At the r2SCAN meta-GGA level, Pd8Au2Al in C2/m shows a plasma frequency ω<sub>p</sub> of 4.14 eV, an rms band velocity at the Fermi level of 3.35 ×10⁵ m/s, a ρλ of 12.7 ×10⁻¹⁶ Ω m², an ω<sub>p</sub>,min of 3.63 eV, a maximum plasma frequency of 4.67 eV and a product of bulk resistivity and mean free path (ρ<sub>0λ</sub>) along the optimal axis of 11.7 ×10⁻¹⁶ Ω m². At the r²SCAN+rVV10 level, SrMg<sub>2</sub>As<sub>2</sub>(0001) [P-3m1] grown on GaAs(110) [F-43m] shows a separation work of 0.714 J/m^2, a minimum atom–atom distance between film and substrate of 2.52 Å and a dipole-induced potential shift at the interface of -1.23 eV. According to r2SCAN meta-GGA, Mg<sub>2</sub>PtCu in Fm-3m, No. 225 has a C<sub>11</sub> of 120 GPa, a C<sub>12</sub> of 96.9 GPa and a C<sub>44</sub> of 75.8 GPa. At the GGA-PBEsol level, Al<sub>5</sub>NP<sub>4</sub> in R3m, No. 160 shows a v<sub>t</sub> (polycrystal) of 4.125 km/s and a Debye temperature derived from elastic moduli of 520.8 K. At the r2SCAN meta-GGA level, Ti<sub>3</sub>Nb<sub>2</sub>Mo in C2/m, No. 12 shows an incompressibility of 147 GPa. At the DD-RSH-CAM level, a hydrogen interstitial (H<sub>i</sub>) in Zn<sub>2</sub>TeSe in Cm, No. 8 shows an E(1+/1−) - E<sub>VBM</sub> of 1.39 eV and an E<sub>CBM</sub> - E(1+/1−) of 1.20 eV. According to TASK, HgCd<sub>2</sub>SnS<sub>4</sub> in Cmmm, No. 65 (on the lattice of HgPb2SnS4) has a theoretical VBM–CBM gap of 0.0 eV. At the r2SCAN meta-GGA level, Ni<sub>3</sub>B<sub>2</sub> in Immm, No. 71 (+2% uniaxial strain along [001], other dimensions held) shows a DOS within ~0.2 eV of E<sub>F</sub> of 0.364 states/eV per atom, an E(ε) − E(0) of 3.775 meV/atom and a σ (uniaxial, tension positive) of 6.953 GPa. At the r²SCAN+rVV10 level, In<sub>3</sub>Te in I4/mmm, No. 139 shows a reflectance dip wavelength of 420 nm and a minimum reflectance of the dip of 66 %. At the r2SCAN meta-GGA level, YCo<sub>2</sub> in P6/mmm, No. 191 shows an unscreened Drude plasma frequency ħω_p of 2.52 eV, an unscreened plasma energy (minimum over polarisation directions) of 1.17 eV, a first (lowest) plasmon energy of 13.40 eV, a solar absorptance at zero transmittance of 44 %, a luminous transmittance T<sub>lum</sub> for a 10 nm thin film of 15 % and a hyperbolic bandwidth of 0.00 eV. At the r²SCAN+rVV10 with HSE06 band edges level, Nb<sub>3</sub>Pt(110) [Pm-3n] deposited on ZnS(110) [F-43m] (remark: this method failed a lab check: a barrier's change between two metals on one substrate) shows a barrier height Φ<sub>Bn</sub> of 1.39 eV and a barrier height Φ<sub>Bp</sub> of 2.01 eV. At the r²SCAN with HSE06 band edges level, interstitial silicon (Si<sub>i</sub>) in olivine-type Mg<sub>2</sub>SiS<sub>4</sub> in Pnma, No. 62 (in the growth that favours it most) shows a formation energy with the Fermi level at midgap of 3.87 eV. At the HSE06 hybrid DFT level, Be7Si7B2As16 in P-4 shows a bandgap calculated with spin–orbit coupling (SOC) of 1.39 eV, a volumetric mass density of 4.24 g/cm3 and a signed distance to the hull of all other phases (positive above) of 42 meV/atom. At the r2SCAN meta-GGA level, amorphous Ti54Ni46 (remark: a learned potential made the glass; some cells are partly ordered; this method failed its lab check) shows a thermal conductivity κ at 600 K of 8.22 W/(m K). According to r2SCAN meta-GGA, Nd<sub>2</sub>GeO<sub>5</sub> in P2<sub>1</sub>/c, No. 14 (remark: 4f levels left out) has an energy above the convex hull of 0.0 meV/atom and a volumetric mass density of 6.31 g/cm3. Experiment gives Nd2GeO5 (phase not stated) a density of 6.55 g/cm³. At the r2SCAN meta-GGA level, Pu<sub>2</sub>P<sub>3</sub>N<sub>7</sub> in P2<sub>1</sub>2<sub>1</sub>2, No. 18 shows a C<sub>44</sub> of 101 GPa, a C<sub>55</sub> of 84.0 GPa and a C<sub>66</sub> of 131 GPa. According to r2SCAN meta-GGA, PuCo<sub>2</sub>B<sub>2</sub> in I4/mmm, No. 139 has a modulus of elasticity in shear of 95 GPa and a Young's modulus of 233 GPa. At the r²SCAN+SOC level, Cd<sub>3</sub>HgTl<sub>4</sub>Cl<sub>4</sub> in I-42m, No. 121 (-1.2% biaxial strain in the (001) plane) shows a DOS within ~0.4 eV of E<sub>F</sub> of 0.110 states/eV per atom. At the HSE06 hybrid DFT level, Nb<sub>5</sub>VC<sub>6</sub> in P-3m1, No. 164 shows a theoretical VBM–CBM gap of 0.0 eV. According to r2SCAN meta-GGA, a neutral vacancy on the lanthanum sublattice (VLa) in La<sub>4</sub>MgRu in F-43m, No. 216 (site 24f at 0.31 0 0, La-rich) has an E<sub>f</sub> of 1.5 eV. At the HSE06 hybrid DFT level, AgPdAs<sub>2</sub>O<sub>7</sub> in C2, No. 5 shows a maximum absolute local magnetic moment on Pd (atomic-sphere integration) of 0.62 μB. According to r2SCAN meta-GGA, the (201) face of BaMg<sub>2</sub>F<sub>6</sub> in P4/mmm, No. 123 has a γ<sub>surf</sub> of 0.7 J/m^2. According to r2SCAN meta-GGA, TaNi<sub>2</sub>B<sub>4</sub> in Immm, No. 71 has a C<sub>44</sub> of 96.5 GPa, a C<sub>55</sub> of 93.3 GPa and a C<sub>66</sub> of 169 GPa. According to r²SCAN+U, KVO(PO<sub>4</sub>) (potassium vanadyl phosphate) in P2<sub>1</sub>2<sub>1</sub>2<sub>1</sub>, No. 19 has a magnetic polarization J of 0.099 T. According to r2SCAN meta-GGA, Nb<sub>2</sub>V<sub>3</sub>Mo in R-3m, No. 166 has a real part ε<sub>1</sub> of the complex permittivity for 633 nm light of 3.1 and an imaginary part of the dielectric constant at a wavelength of 633 nm of 38. According to r2SCAN meta-GGA, W7OsC8 in P-6m2 has an incompressibility of 408 GPa. According to PET-OMAD-S (machine-learned potential), InGaAlBAs<sub>4</sub> in I-4, No. 82 has a formation energy per atom of -0.1 eV/atom. According to r2SCAN meta-GGA, LaRuGeN in P4/nmm, No. 129 has a worst-axis ρ<sub>0λ</sub> of 62.4 ×10⁻¹⁶ Ω m². According to r2SCAN meta-GGA, CaMn<sub>3</sub>P<sub>2</sub> in C2/m, No. 12 has an incompressibility of 53 GPa. At the r2SCAN meta-GGA level, LaMgCd<sub>2</sub> in Fm-3m, No. 225 shows a real part ε<sub>1</sub> of the complex permittivity for 633 nm light of -7.9 and an imaginary part of the dielectric constant at a wavelength of 633 nm of 18. At the r²SCAN with HSE06 band edges level, fluorine incorporated on the oxygen sublattice (FO) in La<sub>2</sub>Ta<sub>3</sub>O<sub>8</sub>S<sub>2</sub> in Pnnm, No. 58 (site 8h at 0.21 0.72 0.25, in the growth that favours it most) (remark: further charges may be stable) shows a formation energy with the Fermi level at midgap of 1.07 eV. At the HSE06 hybrid DFT level, Ca2NbO4 in I4/mmm shows a DOS within ~0.2 eV of E<sub>F</sub> of 0.270 states/eV per atom.